First-principles data

* DyNiSi2 [Cmcm]: r2SCAN dysprosium 5d occupation number per atom 2.4, normalized first moment of the occupied Dy 5d projected density of states about E_F -3.01 eV, nickel 3d occupation number per atom 8.9, normalized first moment of the occupied Ni 3d projected density of states about E_F -2.70 eV, silicon 3p occupation number per atom 2.9, normalized first moment of the occupied Si 3p projected density of states about E_F -3.84 eV
* Tl3RuBr6 [P2_1/c]: r2SCAN+rVV10 thallium 6s occupation number per atom 1.9, occupied Tl 6s band center relative to the valence band maximum -4.37 eV, thallium 6p occupation number per atom 0.9, ruthenium 4d occupation number per atom 6.8, occupied Ru 4d band center relative to the valence band maximum -2.22 eV, bromine 4p occupation number per atom 5.3
* Ti5Co4In [P4/mmm]: r2SCAN indium 5p occupation number per atom 2.5, normalized first moment of the occupied In 5p projected density of states about E_F -3.09 eV
* Zr3CoSi2 [Pnma]: r2SCAN zirconium 4d occupation number per atom 3.1, normalized first moment of the occupied Zr 4d projected density of states about E_F -2.03 eV, cobalt 3d occupation number per atom 7.9, normalized first moment of the occupied Co 3d projected density of states about E_F -2.08 eV, silicon 3p occupation number per atom 3.1, normalized first moment of the occupied Si 3p projected density of states about E_F -2.88 eV
* Ag6Al5 [Cm]: r2SCAN silver 4d occupation number per atom 9.8, normalized first moment of the occupied Ag 4d projected density of states about E_F -5.57 eV, aluminum 3p occupation number per atom 2.4, normalized first moment of the occupied Al 3p projected density of states about E_F -4.16 eV
* Ba4RhSn [C2/c]: r2SCAN tin 5p occupation number per atom 4.2, normalized first moment of the occupied Sn 5p projected density of states about E_F -1.18 eV
* Ba3CaGe2O6 [P-3m1]: r2SCAN oxygen 2p occupation number per atom 5.2, occupied O 2p band center relative to the valence band maximum -2.88 eV
* Pd2InGe [P2_1/m]: r2SCAN palladium 4d occupation number per atom 9.3, normalized first moment of the occupied Pd 4d projected density of states about E_F -3.68 eV, indium 5s occupation number per atom 1.2, normalized first moment of the occupied In 5s projected density of states about E_F -5.51 eV, indium 5p occupation number per atom 1.8, normalized first moment of the occupied In 5p projected density of states about E_F -3.19 eV
* C16H28O2S2Si4 [P-1]: r2SCAN+rVV10 oxygen 2p occupation number per atom 5.1, occupied O 2p band center relative to the valence band maximum -3.77 eV, sulfur 3p occupation number per atom 3.7, occupied S 3p band center relative to the valence band maximum -2.73 eV
* GaAl2B28 [P1]: r2SCAN boron 2p occupation number per atom 2.4, normalized first moment of the occupied B 2p projected density of states about E_F -5.36 eV
* YZr2Ga6 [P6/mmm]: r2SCAN yttrium 4d occupation number per atom 2.2, normalized first moment of the occupied Y 4d projected density of states about E_F -2.42 eV, zirconium 4d occupation number per atom 3.0, normalized first moment of the occupied Zr 4d projected density of states about E_F -1.90 eV, gallium 4s occupation number per atom 0.9, normalized first moment of the occupied Ga 4s projected density of states about E_F -7.77 eV
* BaIr2Ga3 [Cmcm]: r2SCAN barium 5p occupation number per atom 5.9, normalized first moment of the occupied Ba 5p projected density of states about E_F -13.69 eV, iridium 5d occupation number per atom 8.1, normalized first moment of the occupied Ir 5d projected density of states about E_F -2.80 eV, gallium 4s occupation number per atom 1.2, normalized first moment of the occupied Ga 4s projected density of states about E_F -7.09 eV
* La2Al3Ge4 [Cmce]: r2SCAN lanthanum 5d occupation number per atom 2.2, normalized first moment of the occupied La 5d projected density of states about E_F -3.30 eV, lanthanum 4f occupation number per atom 0.2, normalized first moment of the occupied La 4f projected density of states about E_F -1.86 eV, aluminum 3p occupation number per atom 1.8, normalized first moment of the occupied Al 3p projected density of states about E_F -4.74 eV
* TlYTe2 [R-3m]: r2SCAN+rVV10 thallium 6s occupation number per atom 1.9, occupied Tl 6s band center relative to the valence band maximum -5.46 eV, thallium 6p occupation number per atom 1.0, yttrium 4d occupation number per atom 1.8, tellurium 5s occupation number per atom 1.7, occupied Te 5s band center relative to the valence band maximum -11.28 eV
* K2Na3TlI6 [C2/m]: r2SCAN+rVV10 potassium 3p occupation number per atom 6.0, occupied K 3p band center relative to the valence band maximum -12.98 eV, thallium 6s occupation number per atom 2.0, occupied Tl 6s band center relative to the valence band maximum -3.87 eV, thallium 6p occupation number per atom 1.0, iodine 5p occupation number per atom 5.6
* C16H14Cl2N2O2 [P-1]: r2SCAN+rVV10 nitrogen 2p occupation number per atom 3.3, occupied N 2p band center relative to the valence band maximum -4.52 eV, chlorine 3p occupation number per atom 5.1, occupied Cl 3p band center relative to the valence band maximum -3.37 eV
* TlOH [P2_1]: r2SCAN+rVV10 hydrogen 1s occupation number per atom 0.3, occupied H 1s band center relative to the valence band maximum -6.24 eV
* Y2MnRh3Ge4 [P-4m2]: r2SCAN germanium 4s occupation number per atom 1.4, normalized first moment of the occupied Ge 4s projected density of states about E_F -9.29 eV, germanium 4p occupation number per atom 2.9, normalized first moment of the occupied Ge 4p projected density of states about E_F -3.48 eV
* AcReH9 [P63/mmc]: r2SCAN actinium 6d occupation number per atom 1.8, normalized first moment of the occupied Ac 6d projected density of states about E_F -5.68 eV, actinium 5f occupation number per atom 0.5, normalized first moment of the occupied Ac 5f projected density of states about E_F -5.55 eV, rhenium 5d occupation number per atom 6.0, normalized first moment of the occupied Re 5d projected density of states about E_F -5.88 eV
* BaAgP [Cmcm]: r2SCAN+rVV10 barium 5p occupation number per atom 6.0, occupied Ba 5p band center relative to the valence band maximum -13.64 eV, silver 4d occupation number per atom 9.8, occupied Ag 4d band center relative to the valence band maximum -5.00 eV, phosphorus 3p occupation number per atom 4.6, occupied P 3p band center relative to the valence band maximum -2.07 eV
* Y5Mg4Hf [P4/mmm]: r2SCAN yttrium 4d occupation number per atom 2.4, normalized first moment of the occupied Y 4d projected density of states about E_F -1.12 eV, hafnium 5d occupation number per atom 2.9, normalized first moment of the occupied Hf 5d projected density of states about E_F -0.97 eV
* Sr2Ni3IrGe4 [P-4m2]: r2SCAN nickel 3d occupation number per atom 8.9, normalized first moment of the occupied Ni 3d projected density of states about E_F -1.95 eV, iridium 5d occupation number per atom 8.2, normalized first moment of the occupied Ir 5d projected density of states about E_F -3.12 eV, germanium 4s occupation number per atom 1.5, normalized first moment of the occupied Ge 4s projected density of states about E_F -8.90 eV
* La2MgBi4 [P-4m2]: r2SCAN+rVV10 lanthanum 5d occupation number per atom 2.1, lanthanum 4f occupation number per atom 0.2, normalized first moment of the occupied La 4f projected density of states about E_F -0.93 eV, bismuth 6s occupation number per atom 1.7, normalized first moment of the occupied Bi 6s projected density of states about E_F -10.28 eV, bismuth 6p occupation number per atom 3.6
* Tl2PuSbSe4 [P2/m]: r2SCAN+rVV10 antimony 5s occupation number per atom 1.9, occupied Sb 5s band center relative to the valence band maximum -8.32 eV, antimony 5p occupation number per atom 2.3, selenium 4p occupation number per atom 4.5, occupied Se 4p band center relative to the valence band maximum -2.60 eV